DFT results

Q: What does r2SCAN give for hexagonal Pd6Ge2As [P-62m, No. 189]?
A: The magnitude of the As quadrupole coupling constant is 9.37 MHz and the As NQR frequency ν_NQR (highest line) is 4.69 MHz.

Task: estimate the r2SCAN+rVV10 result for CsPtO2 [Cmcm].
Answer: magnitude of the O quadrupole coupling constant 2.83 MHz and O NQR frequency ν_NQR (highest line) 0.836 MHz

Q: What does r2SCAN+rVV10 give for monoclinic C4H14N2O6P2Zn2 [P21/c, No. 14]?
A: The magnitude of the Zn quadrupole coupling constant is 11.3 MHz, the Zn NQR frequency ν_NQR (highest line) is 3.10 MHz, the principal component of the electric field gradient at the phosphorus site is -0.82 ×10²¹ V/m² and the asymmetry parameter η of the P EFG tensor is 0.71.

Q: What does r2SCAN give for tetragonal AuPd2Sb [P4/mmm, No. 123]?
A: The magnitude of the Sb quadrupole coupling constant is 23.3 MHz and the Sb NQR frequency ν_NQR (highest line) is 7.00 MHz.

Q: What does r2SCAN give for rhombohedral MoTa3Zr2 [R-3m, No. 166]?
A: The magnitude of the Ta quadrupole coupling constant is 828 MHz, the Ta NQR frequency ν_NQR (highest line) is 177 MHz, the principal component of the electric field gradient at the molybdenum site is 10.2 ×10²¹ V/m², the asymmetry parameter η of the Mo EFG tensor is 0.00, the magnitude of the Mo quadrupole coupling constant is 5.41 MHz and the Mo NQR frequency ν_NQR (highest line) is 1.62 MHz.

Q: What does r2SCAN give for Y2PdZn [P21/m]?
A: The magnitude of the Zn quadrupole coupling constant is 15.4 MHz and the Zn NQR frequency ν_NQR (highest line) is 4.63 MHz.

Task: estimate the r2SCAN+rVV10 result for Cs2K2CdSb2 [R-3m].
Answer: magnitude of the Sb quadrupole coupling constant 207 MHz and Sb NQR frequency ν_NQR (highest line) 62.0 MHz

Task: estimate the r2SCAN result for orthorhombic PdMgCsF5 [Imma, No. 74].
Answer: magnitude of the Mg quadrupole coupling constant 3.24 MHz and Mg NQR frequency ν_NQR (highest line) 0.939 MHz

Q: What does r2SCAN+U give for cubic Mn3MgCu2O8 [P4332, No. 212]?
A: The magnitude of the Mg quadrupole coupling constant is 6.38 MHz, the Mg NQR frequency ν_NQR (highest line) is 1.92 MHz, the principal component of the electric field gradient at the manganese site is -1.64 ×10²¹ V/m², the asymmetry parameter η of the Mn EFG tensor is 0.73, the magnitude of the Mn quadrupole coupling constant is 13.1 MHz and the Mn NQR frequency ν_NQR (highest line) is 3.62 MHz.

Q: What does r2SCAN+rVV10 give for rhombohedral Zn2BiKCl8 [R-3, No. 148]?
A: The magnitude of the Bi quadrupole coupling constant is 12.2 MHz, the Bi NQR frequency ν_NQR (highest line) is 2.03 MHz, the principal component of the electric field gradient at the zinc site is -5.09 ×10²¹ V/m², the asymmetry parameter η of the Zn EFG tensor is 0.00, the magnitude of the Zn quadrupole coupling constant is 15.0 MHz and the Zn NQR frequency ν_NQR (highest line) is 4.50 MHz.

Task: estimate the r2SCAN+rVV10 result for triclinic C11H19ClNNbOSi [P-1, No. 2].
Answer: magnitude of the Nb quadrupole coupling constant 101 MHz, Nb NQR frequency ν_NQR (highest line) 15.9 MHz, principal component of the electric field gradient at the silicon site 4.07 ×10²¹ V/m², asymmetry parameter η of the Si EFG tensor 0.53, principal component of the electric field gradient at the oxygen site -6.06 ×10²¹ V/m² and asymmetry parameter η of the O EFG tensor 0.91

Q: What does r2SCAN give for orthorhombic Zn8Ni2Co [Immm, No. 71]?
A: The magnitude of the Ni quadrupole coupling constant is 4.29 MHz and the Ni NQR frequency ν_NQR (highest line) is 2.15 MHz.

Q: What does r2SCAN+U give for Sr4Nb3VO12 [Im-3m]?
A: The magnitude of the Nb quadrupole coupling constant is 53.0 MHz, the Nb NQR frequency ν_NQR (highest line) is 8.83 MHz and the principal component of the electric field gradient at the vanadium site is 0.00 ×10²¹ V/m².

Task: estimate the r2SCAN result for orthorhombic MoNb [Cmmm, No. 65].
Answer: magnitude of the Mo quadrupole coupling constant 1.34 MHz and Mo NQR frequency ν_NQR (highest line) 0.394 MHz

Q: What does r2SCAN give for NaLi3MnH6 [R-3m]?
A: The magnitude of the Li quadrupole coupling constant is 0.331 MHz, the Li NQR frequency ν_NQR (highest line) is 0.170 MHz, the principal component of the electric field gradient at the manganese site is 7.89 ×10²¹ V/m², the asymmetry parameter η of the Mn EFG tensor is 0.00, the magnitude of the Mn quadrupole coupling constant is 63.0 MHz and the Mn NQR frequency ν_NQR (highest line) is 18.9 MHz.

Q: What does r2SCAN give for trigonal Pt2CeCaAs2 [P-3m1, No. 164]?
A: The magnitude of the As quadrupole coupling constant is 88.5 MHz and the As NQR frequency ν_NQR (highest line) is 44.2 MHz.